First-principles data

tetragonal CaMnFeC$_{2}$ (I$\bar{4}$m2); r2SCAN; cell volume V (Z = 2): 120.2 Å³
Ga8Al2N4As3P3 (Pm); r2SCAN; cell volume V (Z = 1): 344.5 Å³; volume per atom: 17.22 Å³
tetragonal MnRh$_{3}$As (P4/nmm); PBE; cell volume V (20 atoms): 297.8 Å³
orthorhombic Ti$_{3}$Ga (Cmcm); LDA; cell volume V: 242.5 Å³; number of atoms in the cell: 16
CsRuO3 (Pmmn); r2SCAN; cell volume V (20 atoms): 360.2 Å³
monoclinic Ba$_{3}$GaAs (C2/m); r2SCAN+rVV10; cell volume V (Z = 4): 748.4 Å³; volume per atom: 37.42 Å³
tetragonal VNb$_{2}$Mo$_{5}$ (I4/mmm); r2SCAN+SOC; cell volume V: 253.4 Å³; number of formula units Z: 2
trigonal Sb$_{2}$Se$_{3}$ (P$\bar{3}$1m); r2SCAN; cell volume V: 450.9 Å³; number of atoms in the cell: 10
orthorhombic Ba$_{2}$SnO$_{4}$ (Fddd); SG4; cell volume V: 1110 Å³; number of atoms in the cell: 56
hexagonal U$_{3}$Rh$_{2}$AuZn$_{3}$ (P$\bar{6}$2m); r2SCAN; cell volume V: 175.0 Å³; number of formula units Z: 1; volume per atom: 19.44 Å³
trigonal Al$_{6}$P$_{4}$AsSb (P3m1); r2SCAN; cell volume V: 267.3 Å³; number of atoms in the cell: 12
hexagonal CoPd (P$\bar{6}$m2); PBE+D2; cell volume V: 25.73 Å³; number of formula units Z: 1; volume per atom: 12.86 Å³
trigonal K$_{3}$Sn$_{2}$GeSb$_{3}$ (P3m1); r2SCAN+rVV10; cell volume V: 311.5 Å³; number of atoms in the cell: 9; volume per atom: 34.61 Å³
B2 AuZn (Pm$\bar{3}$m); PBE; cell volume V (2 atoms): 32.20 Å³; volume per atom: 16.10 Å³
tetragonal CuMgF$_{4}$ (I4/mcm); r2SCAN; cell volume V: 249.4 Å³; number of formula units Z: 4; volume per atom: 10.39 Å³
rhombohedral Na$_{3}$In$_{2}$Hf$_{4}$N$_{8}$F (R$\bar{3}$m); HSE06; cell volume V (hexagonal axes, 54 atoms): 717.1 Å³